formula & symmetry & system & functional & remark & result \\
\hline
hexagonal ThIr₅(0001)/hexagonal GaS(0001) interface & - & - & r²SCAN+rVV10 & - & shortest nearest-neighbor distance across the interface 2.29 Å; potential step due to the interface dipole 0.838 eV \\
Al₃Pt₄Y₂Ge & P4̄m2 & - & r2SCAN & - & nearest-neighbour Pt–Al distance 2.43 Å; nearest-neighbour Pt–Ge distance 2.53 Å; nearest-neighbour Y–Pt distance 3.14 Å \\
InZnAgSe₃ & Cm & (010) slab, 4.1 Å film & HSE06 & - & average nearest-neighbor distance 2.452 Å; film thickness measured between the outermost atomic centers 2.735 Å; separation of the closest pair of atoms 2.385 Å \\
MnCrAs & F4̄3m & - & r2SCAN & may be wrong, to judge by measurements & avg. spin mag. moment per Cr (own + induced) 3.53 Bohr magnetons; avg. spin mag. moment per Mn (own + induced) 3.46 Bohr magnetons \\
CrGaCuO₄ & C222₁ & - & r²SCAN+U & - & formation energy relative to the convex hull 13 meV/atom; density ρ 5.79 g/cm3 \\
C₁₅H₁₄BrNO₄ & P1 & - & r²SCAN+rVV10 & - & nearest-neighbour C–H distance 1.08 Å; nearest-neighbour C–O distance 1.20 Å; nearest-neighbour C–N distance 1.35 Å; dNN(C–C) 1.38 Å; nearest-neighbour C–Br distance 1.97 Å \\
AuBa₂P & Fm3̄m & - & PBEsol & - & reciprocal of the direction-averaged inverse hole effective mass 0.214 m0; modulus of rigidity (Hill average) 24.92 GPa; Young's modulus (Voigt–Reuss–Hill average) 62.82 GPa; second-order elastic constant C11 83.76 GPa; second-order elastic constant C12 23.64 GPa \\
Bi₂Sr₃Ba₃N₂ & P6₃/mmc & - & HSE06 & - & theoretical minimum direct band gap 1.31 eV; theoretical band gap with SOC 0.95 eV; theoretical lowest direct energy gap with spin–orbit effects 0.95 eV \\
Pa₂CaF₁₁ & Ibam & - & HSE06 & - & maximum absolute local magnetic moment on Pa (atomic-sphere integration) 0.39 Bohr magnetons \\
CrW₃ & Fm3̄m & - & r2SCAN & - & absolute value of the spin moment μS at the Cr site (SOC included) 0.43 Bohr magnetons; net μ_spin (SOC) 0.20 μB per formula unit \\
MgTlRbF₄ & I4mm & - & r2SCAN & - & avg. on-site spring constant k of Rb 46 N/m; avg. on-site spring constant k of Tl 41 N/m; avg. on-site spring constant k of Mg 186 N/m; avg. on-site spring constant k of F 78 N/m \\
HfP2 & I4/mcm & - & r2SCAN & - & mean net atomic charge of Hf from Bader analysis 1.87 e; mean net atomic charge of P from Bader analysis -0.93 e \\
yttrium monosilicide & P2₁/m & - & r2SCAN & - & orbital-resolved DOS at EF for Y 4d (eV⁻¹ per Y atom) 0.69; orbital-resolved DOS at EF for Si 3p (eV⁻¹ per Si atom) 0.15 \\
WNa₆P₄ & P6₃mc & at 300 K & r2SCAN & - & intragranular κ_lat along the a axis (grain size 100 nm) 1.3 W/(m K); intragranular κ_lat along the b axis (grain size 100 nm) 1.3 W/(m K); phonon thermal conductivity in the c direction inside one 100 nm grain 1.7 W/(m K) \\
cubic Mg₂GeO₄(110)/cubic Rb₂Te(110) interface, lattice match 2 & - & - & r²SCAN+rVV10 & - & interface separation energy 1.29 J/m2; shortest nearest-neighbor distance across the interface 2.64 Å; potential step due to the interface dipole 0.958 eV \\
SnNbLa & P4/nmm & - & r2SCAN & - & density of electronic states at εF 0.44 per eV per atom \\
Bi₃O₂S₃ & I4/mmm & Hᵢ & r²SCAN+rVV10 with HSE06 band edges & - & (+1/0) donor level above the valence band 0.84 eV; (+1/0) donor level below the conduction band 0.00 eV \\
CsHf2Zr4As3Te6 & C2/m & - & r²SCAN, from the Fermi surface & - & mean plasma energy ħω_p 3.02 eV \\
ZrRhSbSe₅ & C2/m & - & r²SCAN+rVV10 & - & density ρ 6.13 g/cm3; energy above the convex hull of competing phases 41 meV/atom; cohesive energy of the solid 4.36 eV per atom \\
Zn₂Mg₆Sr & P4/mmm & - & r2SCAN & - & spectral reflectance R(λ) at 450 nm 83 %; spectral reflectance R(λ) at 550 nm 79 %; spectral reflectance R(λ) at 633 nm 77 %; spectral reflectance R(λ) at 650 nm 76 % \\
MoRbBr₆ & C2/c & - & r²SCAN+U+rVV10 shifted to the HSE06 gap & - & theoretical blueshift of the absorption onset from the bandgap 0.03 eV; direct optical absorption onset E_onset at 10 μm⁻¹ 1.20 eV; linear absorption coefficient (direct transitions, 589 nm) 21 per μm; η_max of an ideal 0.5 μm thick solar cell (direct transitions only) 31.3 % \\
C8H4CuN4NiS4 & P42/mmc & - & r²SCAN+rVV10 & without LO-TO splitting & highest optical phonon frequency at Γ 3227 cm⁻¹ \\
InBa₄P₄ & P4₂/nmc & - & r²SCAN+rVV10 & - & ρλ figure of merit along the worst transport axis 38.8 ×10⁻¹⁶ Ω m² \\
cubic Pt(111)/cubic FeNi₃(111) interface & - & - & r²SCAN+rVV10 & - & interface separation energy 4.62 J/m2; shortest nearest-neighbor distance across the interface 2.40 Å; work function of the film minus that of the substrate 0.60 eV \\
Ir(001) on top of corundum-type Al₂O₃(011̄2) & - & - & r²SCAN+rVV10 with HSE06 band edges & - & φBn 4.53 eV \\
BaCu2P4 & Fddd & - & r2SCAN & - & Drude plasma energy ħΩ_p 1.46 eV; RMS Fermi velocity 3.97 ×10⁵ m/s; interconnect figure of merit ρλ 97.1 ×10⁻¹⁶ Ω m²; lowest Drude plasma frequency 1.37 eV; maximum plasma frequency 1.56 eV; product of resistivity and electron mean free path along the most favourable axis 91.7 ×10⁻¹⁶ Ω m² \\
Mo₀.₂₅W₀.₇₅Te₂/PtSe₂ bilayer & - & - & r²SCAN+rVV10 with HSE06 band edges & this method failed a lab check: barrier for holes & valence band step from the top layer to the bottom layer -0.872 eV \\
hexagonal TiSe(101̄0)/W(110) (Im3̄m) interface & - & - & r²SCAN+rVV10 & - & interface separation energy 2.88 J/m2; shortest nearest-neighbor distance across the interface 2.54 Å; work function of the film minus that of the substrate -0.984 eV \\
In₂PdIrSr & P4/nmm & - & r2SCAN & - & spectral reflectance R(λ) at 450 nm 54 %; spectral reflectance R(λ) at 550 nm 58 %; spectral reflectance R(λ) at 633 nm 62 %; spectral reflectance R(λ) at 650 nm 62 % \\
PbAg₂S₃ & Cmc2₁ & - & MS1 & - & mean atomic volume 25.7 Å³/atom \\
RhBa₂SbN & P4/mmm & - & r²SCAN+rVV10 & - & density of electronic states at εF 0.38 per eV per atom \\
CdMgRb₂F₆ & Fm3̄m & +0.75% biaxial strain in the (001) plane & HSE06+BSE & - & electron–hole binding energy of the lowest direct excitonic state 1.661 eV; E_opt (first bright exciton) 6.145 eV; refractive index at 589 nm including excitonic effects 1.555 \\